First-principles data

r2SCAN run on AgAsF6 (No. 166) finished: crystallographic density Dx = 4.60 g cm⁻³, signed distance to the hull of all other phases (positive above) = 42 meV/atom, crystal binding energy relative to isolated atoms = 3.41 eV per atom
r2SCAN+rVV10 run on tantalum selenide Ta2Se (No. 129) finished: crystallographic density Dx = 12.94 g cm⁻³, signed distance to the hull of all other phases (positive above) = -15 meV/atom, crystal binding energy relative to isolated atoms = 7.00 eV per atom, N(EF) = 0.62 per eV per atom
r2SCAN run on Li4Si2H (No. 65) finished: crystallographic density Dx = 1.55 g cm⁻³, signed distance to the hull of all other phases (positive above) = -3 meV/atom, crystal binding energy relative to isolated atoms = 2.88 eV per atom, N(EF) = 0.08 per eV per atom
r2SCAN+U run on bismuth manganese oxide BiMnO3 (No. 148) finished: crystallographic density Dx = 8.36 g cm⁻³ [experimental value: BiMnO3 (perovskite): density 8.43 g/cm³ (from unit-cell volume)]
r2SCAN+rVV10 run on lithium indium iodide LiInI (No. 63) finished: crystallographic density Dx = 4.82 g cm⁻³, crystal binding energy relative to isolated atoms = 2.73 eV per atom, N(EF) = 0.19 per eV per atom
r2SCAN+rVV10 run on cesium lithium bromide CsLiBr2 (No. 129) finished: crystallographic density Dx = 3.85 g cm⁻³, signed distance to the hull of all other phases (positive above) = 1 meV/atom, crystal binding energy relative to isolated atoms = 3.24 eV per atom
r2SCAN run on AgBiS2 (R-3m) finished: crystallographic density Dx = 7.11 g cm⁻³, signed distance to the hull of all other phases (positive above) = 8 meV/atom, crystal binding energy relative to isolated atoms = 3.08 eV per atom [experimental value: AgBiS2 (matildite, P-3m1): density 6.99 g/cm³ (calculated from X-ray cell)]
PBE run on Hg2OI (C2/c) finished: crystallographic density Dx = 8.03 g cm⁻³, signed distance to the hull of all other phases (positive above) = 7 meV/atom, crystal binding energy relative to isolated atoms = 1.48 eV per atom
r2SCAN+U run on Fe(OH)F2 (I41/amd) finished: crystallographic density Dx = 2.56 g cm⁻³, signed distance to the hull of all other phases (positive above) = 31 meV/atom
r2SCAN+U run on iron aluminum oxide FeAlO3 (No. 155) finished: crystallographic density Dx = 4.65 g cm⁻³
r2SCAN run on D023 Ag3Mg finished: crystallographic density Dx = 8.29 g cm⁻³, signed distance to the hull of all other phases (positive above) = -11 meV/atom, crystal binding energy relative to isolated atoms = 2.71 eV per atom, N(EF) = 0.24 per eV per atom
r2SCAN+rVV10 run on cesium lutetium chloride CsLuCl3 (No. 194) finished: crystallographic density Dx = 4.75 g cm⁻³, signed distance to the hull of all other phases (positive above) = 157 meV/atom, crystal binding energy relative to isolated atoms = 4.13 eV per atom, N(EF) = 0.30 per eV per atom
r2SCAN run on orthorhombic TiNd2O5 finished: crystallographic density Dx = 5.83 g cm⁻³, signed distance to the hull of all other phases (positive above) = -24 meV/atom
r2SCAN+rVV10 run on NaCaYCl6 (R3) finished: crystallographic density Dx = 2.44 g cm⁻³, signed distance to the hull of all other phases (positive above) = 29 meV/atom, crystal binding energy relative to isolated atoms = 4.32 eV per atom
PBEsol run on WP (P-6m2) finished: crystallographic density Dx = 12.51 g cm⁻³, ⟨dNN⟩ = 2.446 Å, length of lattice vector a = 3.211 Å, unit-cell parameter c = 3.193 Å, mean distance between the tungsten site and the 6 closest atoms = 2.446 Å [experimental value: WP (MnP-type, Pnma): density 12.3 g/cm³]
PBE run on LaKGeSe4 (No. 4) finished: crystallographic density Dx = 4.26 g cm⁻³, signed distance to the hull of all other phases (positive above) = -20 meV/atom, crystal binding energy relative to isolated atoms = 3.96 eV per atom
r2SCAN run on bismuth aluminum chromium oxide Bi2Al2Cr2O9 (No. 55) finished: crystallographic density Dx = 6.34 g cm⁻³, signed distance to the hull of all other phases (positive above) = -5 meV/atom, crystal binding energy relative to isolated atoms = 5.31 eV per atom
r2SCAN run on intermetallic Y2Co2Ga (No. 71) finished: crystallographic density Dx = 6.44 g cm⁻³, signed distance to the hull of all other phases (positive above) = 70 meV/atom, crystal binding energy relative to isolated atoms = 4.43 eV per atom, N(EF) = 0.35 per eV per atom
PBE run on intermetallic Fe7Al (No. 229) finished: crystallographic density Dx = 7.37 g cm⁻³, signed distance to the hull of all other phases (positive above) = 15 meV/atom, crystal binding energy relative to isolated atoms = 4.81 eV per atom, N(EF) = 0.94 per eV per atom
r2SCAN run on lutetium yttrium scandium oxide LuYSc2O6 (No. 31) finished: crystallographic density Dx = 6.19 g cm⁻³, signed distance to the hull of all other phases (positive above) = 30 meV/atom, crystal binding energy relative to isolated atoms = 7.19 eV per atom
vdW-DF-cx run on La4O4S3 (No. 38) finished: crystallographic density Dx = 5.55 g cm⁻³, signed distance to the hull of all other phases (positive above) = 1 meV/atom
r2SCAN+D4 run on half-Heusler HfRhSb (F-43m) finished: crystallographic density Dx = 10.97 g cm⁻³, signed distance to the hull of all other phases (positive above) = -286 meV/atom
r2SCAN run on intermetallic Ca3Cu3ZnGa (No. 36) finished: crystallographic density Dx = 4.50 g cm⁻³, signed distance to the hull of all other phases (positive above) = 32 meV/atom, crystal binding energy relative to isolated atoms = 3.02 eV per atom, N(EF) = 0.54 per eV per atom
r2SCAN run on intermetallic Pd2InBi (No. 123) finished: crystallographic density Dx = 11.41 g cm⁻³, crystal binding energy relative to isolated atoms = 3.58 eV per atom, N(EF) = 0.39 per eV per atom